DFT results

zinc beryllium indium sulfide (ZnBeIn4S8) (F-43m) by MPB, on r2SCAN with the gap of HSE06 => minimum wavelength for anomalous GVD in a waveguide 673 nm